{"compound": "(0 0 1) Mn3O8Zn3 surface", "space_group": "No. 12", "system": "terminated by a half-occupied layer of Mn, with Zn beneath, from the bulk band edges", "method": "r²SCAN", "E_vac − E_CBM [eV]": 3.29}